Compound  Symmetry  System  Theory  Remark  Result
PtGeSe3  C2/m, No. 12  -  r2SCAN+rVV10 shifted to the HSE06 gap  -  RI (589 nm, ⊥ bc plane) 3.36; refractive index along the b axis at 589 nm 3.54; c-axis refractive index at 589 nm 3.66
WCuRbS4  P2_1/m, No. 11  -  r2SCAN+rVV10  -  electron effective mass for density of states calculations 2.1 m0; Nc at room temperature 7.5e+19 cm^-3; energy separation to the next conduction band 0.14 eV; mh* 1.5 m0; hole density-of-states effective mass 1.7 m0; effective valence band density of states (300 K) 5.5e+19 cm^-3
CuHf4P  P4/mcc, No. 124  -  r²SCAN  -  450 nm reflectance 53 %; 550 nm reflectance 55 %; 633 nm reflectance 56 %; 650 nm reflectance 57 %
Au2FeCuO6  C2/c, No. 15  -  r2SCAN+U  -  E above hull 104 meV per atom; crystallographic density Dx 8.74 g/cm^3; DFT+SOC formation energy -0.643 eV/atom
Ba3CoC3N3  P6_3/m, No. 176  free carriers (electrons)  r2SCAN + spin-orbit coupling  The undoped crystal's own electrons and holes change the coefficient by 10 μV/K or more up to 10¹⁸ per cm³ at 600 K and up to 10¹⁹ at 900 K, and the second set's often at heavier doping and lower temperature too. Those values hang on the gap, and on giving electrons and holes the same relaxation time. r2SCAN usually makes a gap too narrow. HSE06 gives these bands a gap of 1.18 eV  absolute Seebeck coefficient S(T = 300 K) at doping level N = 1e+18 cm⁻³ -492 uV/K; absolute Seebeck coefficient S(T = 300 K) at doping level N = 1e+19 cm⁻³ -297 uV/K; absolute Seebeck coefficient S(T = 300 K) at doping level N = 1e+20 cm⁻³ -123 uV/K; absolute Seebeck coefficient S(T = 300 K) at doping level N = 1e+21 cm⁻³ -29 uV/K
film of orthorhombic Ag2SiO3 (001) on tetragonal K2PtCl4 (001)  -  -  r2SCAN+rVV10  -  minimum distance across the interface d_min 2.45 Å
BaMnV2O8  P-3  -  r2SCAN+U  -  depth of the opposite-spin VBM below the overall VBM 0.02 eV; energy of the other spin channel's band edge above the conduction band minimum 0.39 eV
RuCrV2N4  P3m1, No. 156  -1.2% uniaxial strain parallel to [1-100]  r²SCAN  -  length of lattice vector a 2.732 Å; c 10.64 Å; crystallographic density Dx 7.457 g/cm^3; avg. NN distance rNN 2.032 Å; minimum first-shell distance around N 1.991 Å; distance from nitrogen to the furthest atom in its first coordination sphere 2.178 Å
C8H12O2S  P2_1, No. 4  -  r2SCAN + spin-orbit coupling  -  spin splitting of the valence band 0.00 meV; conduction band spin-splitting energy 0.00 meV
VSr2N3  C2/c, No. 15  substitutional sulfur impurity at the nitrogen site, crystallographic site 8f, atomic coordinates (0.22, 0.34, 0.37)  HSE  further charges may be stable  trap level Et − Ev (+/0) 1.89 eV; trap depth Ec − Et (+/0) 0.64 eV
AlGaNiFe  F-43m, No. 216  -  r²SCAN  -  iron 3d occupation number per atom 7.0; DOS-weighted average of E − EF over occupied Fe 3d states -1.75 eV; nickel 3d occupation number per atom 8.9; DOS-weighted average of E − EF over occupied Ni 3d states -2.19 eV; gallium 4s occupation number per atom 1.1; DOS-weighted average of E − EF over occupied Ga 4s states -7.73 eV
C10H8Br2Fe  P2_1, No. 4  -  r2SCAN+rVV10  -  elastic tensor component C46 -3.9 GPa